formula	space group	method	remark	result
ZnNi2La2	No. 71	r2SCAN	-	net moment per formula unit 0.00 μB
cesium tetrachlorocuprate (Cs2CuCl4)	No. 139	LDA	-	total magnetic moment per formula unit 0.00 μB
L12 Pt3Tm	-	PBE	4f moments left out	net moment m per formula unit 0.00 μB
Mn2O5S	No. 141	r2SCAN+U+rVV10	-	total magnetic moment 0.00 μB per formula unit
Ag3CuF6	I4/m	r2SCAN	-	magnetic moment per formula unit 0.00 μB
PuY3Rb3O8	No. 166	r2SCAN+U	-	total magnetic moment 4.00 μB per formula unit
C14H24CoN2O15As4	C2/c	TASK	another spin order may be lower	magnetic moment 2.99 μB per formula unit
Ru3CoY2Si4	No. 115	r2SCAN	-	total spin moment 0.00 μB per formula unit
Au2NiF8	No. 5	r2SCAN+U+rVV10	-	magnetic moment per formula unit 0.00 μB
beta-Bi2Rh	-	optB86b-vdW	-	magnetic moment per formula unit 0.00 μB
Hf15MgGe16	No. 8	r2SCAN	-	net magnetic moment 0.00 μB per formula unit
Mg3Co9Si16O39CNF9	No. 1	r2SCAN+U+rVV10	the magnetic order is undecided	total magnetic moment 21.00 μB per formula unit